Mo on W's site next to a vacancy of W in 2H-WS2 (P63/mmc) was studied in HSE06 hybrid DFT (remark: Mo_W–v_W(-3) may not be converged; v_W(-3) may not be converged), where its complex binding energy for Fermi energy at the conduction band edge (positive means attraction) equals 0.03 eV.

Sr2Pd3CuGe4 (P-4m2) was studied in r2SCAN meta-GGA, where its modulus of rigidity equals 31.0 GPa, its E-modulus equals 83.5 GPa, its Poisson ratio (ν) equals 0.35, its crystal density equals 7.22 g cm⁻³, its modulus of hydrostatic compression equals 90.0 GPa and its universal anisotropy index A^U equals 0.52.

EuB₂H₆ (C2/m, monoclinic) was studied in r2SCAN meta-GGA, where its shortest B–H bond length equals 1.22 Å and its shortest Eu–H bond length equals 2.48 Å.

Within rev-vdW-DF2, CaAlSiN₃ (Cc, monoclinic) is found to have an enthalpy of formation of -1.47 eV/atom.

The (100) surface of La2Fe2Si2C (C2/m) (ending in half a plane of C over La) was studied in r2SCAN meta-GGA, where its surface relaxation Δz of the outer C atoms (relative to the slab center, outward positive) equals -0.78 Å.

Pd7AuSe2 (I4/mmm) was studied in r2SCAN meta-GGA, where its ε2^inter(3 eV) equals 10 and its ε2^inter(5 eV) equals 4.2.

Within r2SCAN meta-GGA, a (320) slab of NaPF₆ (Fm3̄m, cubic) is found to have a surface energy σ of 0.21 J/m².

Within DFT-LDA, Mo substituting for Sc in rock-salt ScSe (Fm-3m) (1 in 16) is found to have a mean density of states in a window of roughly ±0.4 eV centred on EF of 0.639 states/eV per atom.

Within HSE06 hybrid DFT, NiSnF₄ (C2/c, monoclinic) is found to have a calculated band gap Eg of 4.90 eV.

VCr2C2 (Cmcm) was studied in r2SCAN meta-GGA, where its maximum atomic magnetic moment μ_max equals 1.83 μ_B, its saturation magnetic polarisation Js equals 0.00 T, its Fermi-level spin polarization magnitude equals 0.00 % and its ferromagnetic stabilization energy relative to the lowest competing magnetic order equals -117 meV per magnetic atom.

Within r2SCAN+rVV10, RhBi₄ (P4/nbm, tetragonal) is found to have an avg. Bader vol. (Rh) of 20.2 Å3 and an avg. Bader vol. (Bi) of 28.6 Å3.

Within r2SCAN+U, Fe₂Cr₃O₁₂ (Pbcn, orthorhombic) is found to have an occupation n_3d per Fe atom of 5.5, a normalized first moment of the occupied Fe 3d projected density of states about the VBM of -5.61 eV, an occupation n_3d per Cr atom of 3.9, a normalized first moment of the occupied Cr 3d projected density of states about the VBM of -3.73 eV, an occupation n_2p per O atom of 4.7 and a normalized first moment of the occupied O 2p projected density of states about the VBM of -2.30 eV.

RbIF (I4/mmm, tetragonal) was studied in GGA-PBEsol (remark: doubtful: two programs disagree under PBEsol), where its Poisson's ratio νH in the Hill approximation equals 0.367.

Ni₂Rh₆Pt (C2/m, monoclinic) was studied in r2SCAN meta-GGA, where its density of electronic states at εF equals 1.28 per eV per atom.

Within PET-OMAD-S+D3(BJ) (machine-learned potential), rhombohedral perovskite KNbO₃ (+1.5% uniaxial deformation along [11̄00]) is found to have an E_strained − E_unstrained of 1.263 meV per atom and a longitudinal stress in uniaxial tension (+) or compression (−) of 2.100 GPa.

Within r2SCAN meta-GGA, Sr6Rh2Au (P-31m) is found to have a density of electronic states at εF of 0.60 per eV per atom.

Cs₅LiBi₂ (P6₃/mmc, hexagonal) was studied in r2SCAN+rVV10, where its lithium electric field gradient (Vzz) equals -0.29 ×10²¹ V/m², its Li quadrupolar asymmetry parameter ηQ equals 0.00, its Li quadrupolar coupling magnitude equals 0.277 MHz, its highest-frequency Li NQR line equals 0.138 MHz, its bismuth electric field gradient (Vzz) equals -0.50 ×10²¹ V/m² and its Bi quadrupolar asymmetry parameter ηQ equals 0.00.

Within r2SCAN meta-GGA, MgCdGe₂O₆ (C2/c, monoclinic) is found to have a hole mass 19° off the a-axis of 1.2 m_0, an effective hole mass parallel to b of 5.4 m_0 and a hole eff. mass (19° from ab-plane normal) of 7.8 m_0.

Within r2SCAN+U, Co3Cr(PO4)4 (Pm) is found to have a Weiss constant θ of -180 K.

Within r2SCAN+rVV10 with HSE06 band edges, cubic BAs(111)B deposited on cubic Si(111), coincidence cell 3 is found to have an Ev(film) - Ev(substrate) of 0.202 eV and an Ec(film) - Ec(substrate) of 0.841 eV.

Within HSE06 hybrid DFT, Mg₂CdZnSe₄ (I4̄2m, tetragonal) is found to have a softest optical mode frequency at q = 0 (negative if unstable) of 65.31 1/cm.

Within HSE12+SOC, TaNb₃C₂N₂ (P3m1, trigonal) is found to have a calculated band gap Eg of 0.00 eV.

Within HSE06 hybrid DFT, KIrTe2 (P-3m1) is found to have a calculated band gap Eg of 1.55 eV.

Within r2SCAN meta-GGA, Sc6RhGa5 (Cmmm) is found to have a 400–700 nm absorption cross section per volume of a sphere in water in the small-particle limit of 14 μm²/μm³ and a 700–1350 nm absorption cross section per volume of a sphere in water in the small-particle limit of 4.4 μm²/μm³.

CsPOS2 (Pnna) was studied in r2SCAN+rVV10, where its enthalpy of formation equals -1.38 eV/atom.

Within r2SCAN meta-GGA, BaMnSe₂ (Pnma, orthorhombic) is found to have a calculated band gap Eg of 2.11 eV.

Within r2SCAN meta-GGA, YScRu (P6̄2m, hexagonal) is found to have an occupation n_4d per Y atom of 2.0, an occupied Y 4d band center relative to the Fermi level of -2.03 eV, an occupation n_3d per Sc atom of 1.7, an occupied Sc 3d band center relative to the Fermi level of -1.89 eV, an occupation n_4d per Ru atom of 7.6 and an occupied Ru 4d band center relative to the Fermi level of -1.97 eV.

Within r2SCAN+U, AgNi(SO₄)₂ (P1̄, triclinic) is found to have a bulk modulus B0 of 30 GPa.

Within r2SCAN + SOC, conduction-band electrons in Bi₄TeS₅ (C2/m, monoclinic) (remark: The undoped crystal's own electrons and holes change the coefficient by 10 μV/K or more up to 10¹⁸ per cm³ at 300 K, up to 10¹⁹ at 600 K and up to 10²⁰ at 900 K, and the second set's often at heavier doping and lower temperature too. Those values hang on the gap, and on giving electrons and holes the same relaxation time. r2SCAN usually makes a gap too narrow. HSE06 gives these bands a gap of 0.33 eV) is found to have a thermoelectric power (TEP) at 900 K with doping of 1e+18 per cubic centimetre of -124 uV/K, a thermoelectric power (TEP) at 900 K with doping of 1e+19 per cubic centimetre of -138 uV/K, a thermoelectric power (TEP) at 900 K with doping of 1e+20 per cubic centimetre of -147 uV/K and a thermoelectric power (TEP) at 900 K with doping of 1e+21 per cubic centimetre of -67 uV/K.

Si2Cl (R-3m) was studied in r2SCAN+rVV10, where its softest optical mode frequency at q = 0 (negative if unstable) equals 72.41 1/cm, its lattice thermal conductivity (κxx + κyy + κzz)/3 at 300 K equals 11.40 W/mK, its lattice contribution to the thermal conductivity normal to the c axis at 300 K equals 16.57 W/mK and its average lattice thermal conductivity of the isotopically pure crystal at 300 K equals 11.79 W/mK.

Within r2SCAN+rVV10, C61H26Si13 glass (2.072 g/cc) (remark: a learned potential made the glass; this method failed its lab check; its conductivities tend to be low) is found to have a thermal conductivity (Allen-Feldman, 100 K) of 0.367 W/mK, a thermal conductivity (Allen-Feldman, 150 K) of 0.570 W/mK, a thermal conductivity (Allen-Feldman, 200 K) of 0.733 W/mK, a thermal conductivity (Allen-Feldman, 250 K) of 0.860 W/mK, a thermal conductivity (Allen-Feldman, 400 K) of 1.10 W/mK and a thermal conductivity (Allen-Feldman, 500 K) of 1.18 W/mK.

Within r2SCAN meta-GGA, delafossite CoPdO2 (R-3m) is found to have an average volume per atom of 10.2 A^3/atom.